KAgAsCl6 (space group C2) was studied in HSE06, where its unit-cell volume equals 550.2 Å³ and its number of atoms in the cell equals 18. B8 AlAs was studied in PBEsol, where its volume of the conventional unit cell equals 72.00 Å³ and its number of atoms in the cell equals 4. Within HSE06, BeHfO3 (beryllium hafnium oxide) (space group Pnma, No. 62) is found to have a unit-cell volume of 172.6 Å³, a number of atoms in the cell of 20 and a volume per atom of 8.630 Å³. WHfO4 (tungsten hafnium oxide) (space group Cmmm, No. 65) was studied in RPBE, where its cell volume V equals 148.7 Å³, its number of formula units Z equals 2 and its volume per atom equals 12.40 Å³. Within HSE06, Ba5Mg (space group P-62m) is found to have a unit cell volume of 345.3 Å³ and a number of atoms in the cell of 6. Sn2GeSi2 (space group R3m, No. 160) was studied in PBEsol, where its unit-cell volume (hexagonal axes) equals 783.4 Å³, its number of formula units Z equals 6 and its volume per atom equals 26.11 Å³. Within r2SCAN, TiTaCo3Ir intermetallic (space group R3m, No. 160) (remark: doubtful) is found to have a conventional cell volume (hexagonal axes, Z = 3) of 242.8 Å³. Pd3InSn2 (space group P21/m) was studied in r2SCAN, where its conventional cell volume (Z = 2) equals 235.6 Å³. Within rVV10, SnTe (space group P21/m) is found to have a unit cell volume of 134.7 Å³ and a number of atoms in the cell of 4. Within HSE06+D3, chalcopyrite CuAlTe2 is found to have a unit cell volume of 420.6 Å³ and a number of formula units Z of 4. Within MACE-MPA-0 (machine-learned potential), BaTaO3 (barium tantalum oxide) (space group Pm-3m, No. 221) is found to have a conventional cell volume (Z = 1) of 70.66 Å³. ZrS (zirconium sulfide) (space group P-62m, No. 189) was studied in MS0, where its unit cell volume equals 119.1 Å³ and its number of formula units Z equals 3. Within PBEsol, Zn4S3Se (space group P3m1, No. 156) is found to have a volume of the conventional unit cell of 159.9 Å³ and a number of formula units Z of 1. Hf2PdNi3Al2 intermetallic (space group P-4m2, No. 115) was studied in r2SCAN-L, where its volume of the conventional unit cell (Z = 1) equals 116.3 Å³. Within PBEsol, Nd2CuO4 (neodymium copper oxide) (space group I4/mmm, No. 139) is found to have a cell volume V (Z = 2) of 178.3 Å³. Zr5SiN8 (space group F-43m, No. 216) was studied in LDA, where its cell volume V equals 690.8 Å³ and its number of formula units Z equals 4. Pt2HfSi (platinum hafnium silicide) (space group Cmcm, No. 63) was studied in r2SCAN, where its cell volume (16 atoms) equals 254.2 Å³ and its volume per atom equals 15.89 Å³. Within HSEsol, CuSc2AsS2 (space group R3m) is found to have a cell volume (hexagonal axes) of 333.7 Å³ and a number of formula units Z of 3. Within PET-OMAD-S (machine-learned potential), Zr2VC3 (space group P-3m1) is found to have a unit-cell volume of 67.61 Å³ and a number of formula units Z of 1. BaNa2S2 (barium sodium sulfide) (space group P-3m1, No. 164) was studied in r2SCAN, where its unit-cell volume equals 134.8 Å³, its number of atoms in the cell equals 5 and its volume per atom equals 26.97 Å³. Within PET-OMat-S (machine-learned potential), CeBiTe (cerium bismuth telluride) (space group P4/nmm, No. 129) is found to have a cell volume of 190.0 Å³ and a number of formula units Z of 2. YWN3 (yttrium tungsten nitride) (space group Pm, No. 6) was studied in PBEsol, where its volume of the conventional unit cell (5 atoms) equals 74.74 Å³. Within r2SCAN, Nb4Ga2BC (space group P312, No. 149) is found to have a cell volume V of 354.1 Å³ and a number of atoms in the cell of 24. Be2Sn2P3Bi (space group C2, No. 5) was studied in vdW-DF2, where its conventional cell volume (16 atoms) equals 385.9 Å³ and its volume per atom equals 24.12 Å³.